* BiScSb2Te6 (space group R3m): LDA unit cell volume (hexagonal axes) 931.0 Å³, number of atoms in the cell 30